DFT results

GGA-PBEsol predicts that Cd3SnSe4 (I-42m, tetragonal) has a unit cell volume (16 atoms) of 483.9 Å³ and a volume per atom of 30.24 Å³.
HSE06 predicts that NaAgGa2O4 (P21, monoclinic) has a unit cell volume of 216.6 Å³ and a number of formula units Z of 2.